{"compound": "ScTi2AlC", "space_group": "P4/mmm", "method": "DFT-r2SCAN", "energy above the convex hull [meV/atom]": 39, "crystal binding energy relative to isolated atoms [eV per atom]": 5.56, "electronic density of states at the Fermi level N(EF) [per eV per atom]": 0.55, "band value of the electronic specific heat coefficient [mJ/(mol K²)]": 6.45, "D_calc [g/cc]": 3.82}
{"compound": "Rb6Mn2CrCl12", "space_group": "I4/mmm", "method": "r²SCAN+U+rVV10", "energy above the convex hull [meV/atom]": 7, "electronic density of states at the Fermi level N(EF) [per eV per atom]": 0.04, "band value of the electronic specific heat coefficient [mJ/(mol K²)]": 1.7, "D_calc [g/cc]": 3.03}
{"compound": "ScMn6P4", "space_group": "P-6m2", "method": "DFT-r2SCAN", "energy above the convex hull [meV/atom]": 24, "crystal binding energy relative to isolated atoms [eV per atom]": 4.10, "electronic density of states at the Fermi level N(EF) [per eV per atom]": 0.41, "band value of the electronic specific heat coefficient [mJ/(mol K²)]": 10.6, "D_calc [g/cc]": 5.79}
{"compound": "TbMgCo4", "space_group": "F-43m", "method": "DFT-r2SCAN", "energy above the convex hull [meV/atom]": 24, "electronic density of states at the Fermi level N(EF) [per eV per atom]": 1.08, "band value of the electronic specific heat coefficient [mJ/(mol K²)]": 15.18, "D_calc [g/cc]": 8.06, "non-4f contribution to the total magnetic moment [μB per formula unit]": 5.57}
{"compound": "BaZnIn", "space_group": "P-6m2", "method": "DFT-r2SCAN", "energy above the convex hull [meV/atom]": 65, "crystal binding energy relative to isolated atoms [eV per atom]": 2.37, "electronic density of states at the Fermi level N(EF) [per eV per atom]": 0.48, "band value of the electronic specific heat coefficient [mJ/(mol K²)]": 3.39, "D_calc [g/cc]": 5.62}
{"compound": "CaLaRh", "space_group": "R-3m", "method": "r²SCAN+rVV10", "energy above the convex hull [meV/atom]": 100, "crystal binding energy relative to isolated atoms [eV per atom]": 4.51, "electronic density of states at the Fermi level N(EF) [per eV per atom]": 0.34, "band value of the electronic specific heat coefficient [mJ/(mol K²)]": 2.43, "D_calc [g/cc]": 4.99}
{"compound": "HfTaGe", "space_group": "Pnma", "method": "DFT-r2SCAN", "energy above the convex hull [meV/atom]": 0.0, "crystal binding energy relative to isolated atoms [eV per atom]": 6.71, "electronic density of states at the Fermi level N(EF) [per eV per atom]": 0.44, "band value of the electronic specific heat coefficient [mJ/(mol K²)]": 3.09, "D_calc [g/cc]": 13.23, "ΔHf (incl. SOC) [eV per atom]": -0.644}
{"compound": "YZr5Ru6", "space_group": "Cmmm", "method": "DFT-r2SCAN", "energy above the convex hull [meV/atom]": 11, "crystal binding energy relative to isolated atoms [eV per atom]": 6.52, "electronic density of states at the Fermi level N(EF) [per eV per atom]": 0.24, "band value of the electronic specific heat coefficient [mJ/(mol K²)]": 7.0, "D_calc [g/cc]": 9.02}
{"compound": "CaPtZnGe2", "space_group": "I-4m2", "method": "DFT-r2SCAN", "energy above the convex hull [meV/atom]": 39, "crystal binding energy relative to isolated atoms [eV per atom]": 4.01, "electronic density of states at the Fermi level N(EF) [per eV per atom]": 0.31, "band value of the electronic specific heat coefficient [mJ/(mol K²)]": 3.60, "D_calc [g/cc]": 7.97, "ΔHf (incl. SOC) [eV per atom]": -0.603}
{"compound": "Sc7Fe2Se2", "space_group": "Imm2", "method": "DFT-r2SCAN", "energy above the convex hull [meV/atom]": 35, "crystal binding energy relative to isolated atoms [eV per atom]": 4.55, "electronic density of states at the Fermi level N(EF) [per eV per atom]": 0.40, "band value of the electronic specific heat coefficient [mJ/(mol K²)]": 10.3, "D_calc [g/cc]": 4.41}
{"compound": "WGa12Al6", "space_group": "R-3", "method": "DFT-r2SCAN", "energy above the convex hull [meV/atom]": 122, "crystal binding energy relative to isolated atoms [eV per atom]": 3.28, "electronic density of states at the Fermi level N(EF) [per eV per atom]": 0.33, "band value of the electronic specific heat coefficient [mJ/(mol K²)]": 14.6, "D_calc [g/cc]": 5.85, "ΔHf (incl. SOC) [eV per atom]": 0.069}
{"compound": "BaPdAgGe2", "space_group": "I-4m2", "method": "DFT-r2SCAN", "energy above the convex hull [meV/atom]": 67, "crystal binding energy relative to isolated atoms [eV per atom]": 3.84, "electronic density of states at the Fermi level N(EF) [per eV per atom]": 0.47, "band value of the electronic specific heat coefficient [mJ/(mol K²)]": 5.55, "D_calc [g/cc]": 7.50}
{"compound": "Pd5Zn4Al", "space_group": "P4/mmm", "method": "DFT-r2SCAN", "energy above the convex hull [meV/atom]": 6, "crystal binding energy relative to isolated atoms [eV per atom]": 3.65, "electronic density of states at the Fermi level N(EF) [per eV per atom]": 0.27, "band value of the electronic specific heat coefficient [mJ/(mol K²)]": 6.4, "D_calc [g/cc]": 9.74}
{"compound": "Sc3Ti2TaN6", "space_group": "C2/m", "method": "DFT-r2SCAN", "energy above the convex hull [meV/atom]": 35, "crystal binding energy relative to isolated atoms [eV per atom]": 6.81, "electronic density of states at the Fermi level N(EF) [per eV per atom]": 0.33, "band value of the electronic specific heat coefficient [mJ/(mol K²)]": 9.4, "D_calc [g/cc]": 6.54, "ΔHf (incl. SOC) [eV per atom]": -1.965}
{"compound": "HfTa2B4", "space_group": "Immm", "method": "DFT-r2SCAN", "energy above the convex hull [meV/atom]": 17, "crystal binding energy relative to isolated atoms [eV per atom]": 7.67, "electronic density of states at the Fermi level N(EF) [per eV per atom]": 0.13, "band value of the electronic specific heat coefficient [mJ/(mol K²)]": 2.17, "D_calc [g/cc]": 13.02, "ΔHf (incl. SOC) [eV per atom]": -0.951}
{"compound": "Y2PtGa3", "space_group": "Fmmm", "method": "DFT-r2SCAN", "energy above the convex hull [meV/atom]": 31, "crystal binding energy relative to isolated atoms [eV per atom]": 4.70, "electronic density of states at the Fermi level N(EF) [per eV per atom]": 0.39, "band value of the electronic specific heat coefficient [mJ/(mol K²)]": 5.52, "D_calc [g/cc]": 7.97, "ΔHf (incl. SOC) [eV per atom]": -0.952}
{"compound": "La4Ir3", "space_group": "I-43d", "method": "DFT-r2SCAN", "energy above the convex hull [meV/atom]": 0.0, "crystal binding energy relative to isolated atoms [eV per atom]": 6.06, "electronic density of states at the Fermi level N(EF) [per eV per atom]": 0.67, "band value of the electronic specific heat coefficient [mJ/(mol K²)]": 11.06, "D_calc [g/cc]": 10.36, "ΔHf (incl. SOC) [eV per atom]": -0.717}
{"compound": "YIrPdIn", "space_group": "F-43m", "method": "DFT-r2SCAN", "energy above the convex hull [meV/atom]": 99, "crystal binding energy relative to isolated atoms [eV per atom]": 5.15, "electronic density of states at the Fermi level N(EF) [per eV per atom]": 0.46, "band value of the electronic specific heat coefficient [mJ/(mol K²)]": 4.36, "D_calc [g/cc]": 11.15, "ΔHf (incl. SOC) [eV per atom]": -0.702}
{"compound": "Sc5Ir4In", "space_group": "P4/mmm", "method": "DFT-r2SCAN", "energy above the convex hull [meV/atom]": 0.0, "crystal binding energy relative to isolated atoms [eV per atom]": 6.12, "electronic density of states at the Fermi level N(EF) [per eV per atom]": 0.23, "band value of the electronic specific heat coefficient [mJ/(mol K²)]": 5.5, "D_calc [g/cc]": 10.29, "ΔHf (incl. SOC) [eV per atom]": -0.999}
{"compound": "Sr2Zn3Al2", "space_group": "C2/m", "method": "DFT-r2SCAN", "energy above the convex hull [meV/atom]": 82, "crystal binding energy relative to isolated atoms [eV per atom]": 2.38, "electronic density of states at the Fermi level N(EF) [per eV per atom]": 0.40, "band value of the electronic specific heat coefficient [mJ/(mol K²)]": 6.51, "D_calc [g/cc]": 4.41}
{"compound": "Y3Zn3Si2", "space_group": "Cmcm", "method": "DFT-r2SCAN", "energy above the convex hull [meV/atom]": 43, "crystal binding energy relative to isolated atoms [eV per atom]": 3.89, "electronic density of states at the Fermi level N(EF) [per eV per atom]": 0.44, "band value of the electronic specific heat coefficient [mJ/(mol K²)]": 8.32, "D_calc [g/cc]": 5.17}
{"compound": "BaYCo2O5", "space_group": "P1", "method": "r²SCAN+U", "energy above the convex hull [meV/atom]": 33, "electronic density of states at the Fermi level N(EF) [per eV per atom]": 0.07, "band value of the electronic specific heat coefficient [mJ/(mol K²)]": 1.35, "D_calc [g/cc]": 6.17}
{"compound": "Ba2LaAl2As4", "space_group": "C2/m", "method": "r²SCAN+rVV10", "energy above the convex hull [meV/atom]": 81, "crystal binding energy relative to isolated atoms [eV per atom]": 4.32, "electronic density of states at the Fermi level N(EF) [per eV per atom]": 0.42, "band value of the electronic specific heat coefficient [mJ/(mol K²)]": 8.91, "D_calc [g/cc]": 5.14}
{"compound": "La2Zn3In5", "space_group": "Ibam", "method": "DFT-r2SCAN", "energy above the convex hull [meV/atom]": 27, "crystal binding energy relative to isolated atoms [eV per atom]": 2.91, "electronic density of states at the Fermi level N(EF) [per eV per atom]": 0.27, "band value of the electronic specific heat coefficient [mJ/(mol K²)]": 6.4, "D_calc [g/cc]": 7.31}